First-principles data

CaAgAuSiS<sub>4</sub> in C2 | r2SCAN meta-GGA | conventional cell volume (16 atoms) 357.9 Å³ | volume per atom 22.37 Å³
CsLaCdS<sub>3</sub> in Cmcm | r2SCAN+rVV10 | conventional cell volume 732.0 Å³ | number of formula units Z 4 | volume per atom 30.50 Å³
TcAs<sub>23</sub>Te<sub>24</sub>Se<sub>23</sub>Br in P1 | r2SCAN+rVV10 | unit cell volume (72 atoms) 2076 Å³ | volume per atom 28.83 Å³
lanthanum iodide in R-3 | PET-MAD-S 1.6+D3(BJ) (machine-learned potential) | cell volume (hexagonal axes) 1157 Å³ | number of formula units Z 6 | volume per atom 48.19 Å³
C<sub>17</sub>H<sub>13</sub>IN<sub>2</sub>O<sub>2</sub>Pd in P-1 | r2SCAN+rVV10 | volume of the unit cell (72 atoms) 785.5 Å³
Ba3BeO3(O2) in P21/m | r2SCAN meta-GGA | volume of the conventional unit cell (18 atoms) 332.8 Å³ | volume per atom 18.49 Å³
CaMg<sub>5</sub>Sn<sub>6</sub> in C2/m | MACE-MPA-0 (machine-learned potential) (remark: doubtful) | volume of the conventional unit cell (24 atoms) 589.5 Å³ | volume per atom 24.56 Å³
In<sub>3</sub>NbP<sub>2</sub>Cl<sub>2</sub> in Fmm2 | r2SCAN+rVV10 | unit cell volume (Z = 4) 783.3 Å³
CaCd<sub>2</sub>Sb<sub>2</sub> in P-3m1 | DFT (PBEsol) | cell volume V 138.6 Å³ | number of atoms in the cell 5
TiCo<sub>2</sub>Mn in Fm-3m | DFT (PBE) | cell volume V (Z = 4) 199.2 Å³
alpha-NbPd<sub>3</sub> | DFT (PBEsol) | cell volume (8 atoms) 119.6 Å³
Mg<sub>4</sub>CuAg in P4/mmm | N12 | unit cell volume 108.6 Å³ | number of formula units Z 1 | volume per atom 18.10 Å³
WMoFe2 in R3m | DFT (PBEsol) | cell volume (hexagonal axes) 763.2 Å³ | number of formula units Z 15
Ni<sub>3</sub>Te in I4/mmm | r2SCAN meta-GGA | conventional cell volume (Z = 4) 261.9 Å³
indium nitride | DFT-LDA | unit cell volume 60.09 Å³ | number of formula units Z 2
hcp yttrium | MACE-MPA-0 (machine-learned potential) | unit cell volume (2 atoms) 64.87 Å³
ThCu<sub>5</sub>Sb<sub>3</sub> in P2<sub>1</sub>/m | r2SCAN+rVV10 | unit cell volume 339.8 Å³ | number of formula units Z 2
Pa<sub>2</sub>O<sub>3</sub>(OH)<sub>4</sub>·5H<sub>2</sub>O in C2 | r2SCAN+rVV10 | volume of the unit cell 560.6 Å³ | number of formula units Z 2
Li3CuO3 in P42/mnm | r2SCAN meta-GGA | unit cell volume (28 atoms) 267.1 Å³
CoSn<sub>3</sub> in Cmce | r2SCAN meta-GGA | unit cell volume 676.2 Å³ | number of atoms in the cell 32
ordered TlCl<sub>0.5</sub>Br<sub>0.5</sub> in P4/mmm | DFT-LDA | cell volume V 108.9 Å³ | number of atoms in the cell 4
indium antimonide | r2SCAN+D4 | cell volume V (8 atoms) 278.6 Å³
BaAgCd<sub>2</sub>F<sub>8</sub> in P-1 | r2SCAN meta-GGA | volume of the unit cell 184.7 Å³ | number of formula units Z 1
ordered Sn<sub>0.75</sub>Ge<sub>0.25</sub>O<sub>2</sub> in Immm | rigid-ion Morse (force field) | unit cell volume (24 atoms) 271.4 Å³ | volume per atom 11.31 Å³
Mo3B in Cmcm | r2SCAN meta-GGA | volume of the conventional unit cell 208.2 Å³ | number of atoms in the cell 16
SiC<sub>3</sub> in Fmm2 | MEAM (force field) (remark: doubtful: it relaxed to a cell whose proportions differ from the given one's by over 8%) | cell volume V 123.4 Å³ | number of formula units Z 4 | volume per atom 7.710 Å³
TaSb<sub>2</sub>N<sub>3</sub> in P4/mmm | HSE06 hybrid DFT | volume of the unit cell 84.37 Å³ | number of formula units Z 1 | volume per atom 14.06 Å³
BaSrZr2O6 in Fm-3m | WC | unit cell volume 572.7 Å³ | number of formula units Z 4
YCuO<sub>2</sub> in C2/m | DFT-LDA | conventional cell volume (Z = 2) 117.4 Å³
PbAsO<sub>3</sub> in Fm-3m | SevenNet-l3i5 (machine-learned potential) | cell volume 515.4 Å³ | number of atoms in the cell 40
Cu<sub>2</sub>MgSiSe<sub>4</sub> in I-4 | HSE06 hybrid DFT | cell volume V 357.0 Å³ | number of formula units Z 2
SrCaW<sub>2</sub>O<sub>8</sub> in I-4 | TPSS | unit cell volume 338.9 Å³ | number of formula units Z 2